r2SCAN+U ΔSCF, scaled to measurement run on Sr3Al2As4 in C2/c finished: estimated energy of Ce³⁺'s lowest 4f-5d absorption = 2.09 eV
r2SCAN+U ΔSCF, scaled to measurement run on SrSc4Si5O17 in P21/m finished: estimated energy of Ce³⁺'s lowest 4f-5d absorption = 4.18 eV